DFT results

crystal, space group, case, method, remark, result
Tl4YCl7, C2/m, -, r2SCAN+rVV10, -, VB1–VB2 splitting 0.26 eV
Ti4O3N, Pm-3m, -, r2SCAN, -, unscreened free-electron (Drude) plasma energy 6.51 eV; energy of the lowest plasmon mode 4.22 eV; above-plasmon transparency window width 0.72 eV; plasmonic quality factor −ε1/ε2 at 633 nm 1.9; solar absorptance αs (opaque) 17 %; fraction of daylight transmitted by a 10-nm-thick film 40 %
Al4CO4 (aluminium tetraoxycarbide), Cmc2_1, "native carbon interstitial, in the growth that favours it most", r2SCAN with HSE06 band edges, -, defect formation enthalpy with the Fermi energy at midgap 4.05 eV
ThSiTe, I4/mmm, -, r2SCAN+rVV10, -, orbital-resolved DOS at EF for Th 6d (eV⁻¹ per Th atom) 0.074; orbital-resolved DOS at EF for Th 5f (eV⁻¹ per Th atom) 0.12; orbital-resolved DOS at EF for Si 3p (eV⁻¹ per Si atom) 0.26; orbital-resolved DOS at EF for Te 5s (eV⁻¹ per Te atom) 0.003; orbital-resolved DOS at EF for Te 5p (eV⁻¹ per Te atom) 0.11
AgAlBrCl3, P1, -, HSE06, -, calculated band gap 4.86 eV
Ag3TaS4, P-43m, F on S's site, r2SCAN+rVV10 with HSE06 band edges, -, charge-state transition level (+/0) referenced to the VBM 1.66 eV; charge-state transition level (+/0) under the CBM 1.12 eV; charge-state transition level (0/-) referenced to the VBM 1.72 eV; charge-state transition level (0/-) under the CBM 1.06 eV
Ti3Ir2Ge3, P-62m, -, r2SCAN, -, C11 277 GPa; C12 110 GPa; C13 97.3 GPa; C33 310 GPa; C44 82.2 GPa
VRuCoIn, P4mm, -, r2SCAN, -, density 9.430 g cm⁻³; average nearest-neighbor distance 2.570 Å; a-axis length 3.019 Å; cell parameter along the c axis 6.295 Å; ⟨d⟩ from the In site to its 14 NNs 2.905 Å
YMgInS4, Imma, -, r2SCAN, -, calculated band gap 1.20 eV
AgAlSnS4, Imma, -, r2SCAN + spin-orbit coupling, "The undoped crystal's own electrons and holes change the coefficient by 10 μV/K or more up to 10¹⁹ per cm³ at 900 K, and the second set's often at heavier doping and lower temperature too. Those values hang on the gap, and on giving electrons and holes the same relaxation time. r2SCAN usually makes a gap too narrow. HSE06 gives these bands a gap of 1.41 eV", Seebeck coefficient α at 600 K without doping -362 μV/K; Seebeck coefficient α at 900 K without doping -250 μV/K
Cd2HgZn3Te6, P3m1, -, PET-OMat-S (machine-learned potential), -, E_f -0.40 eV per atom
Cu2HgGeS2Te2, C2, -, r2SCAN, -, E_f -0.24 eV per atom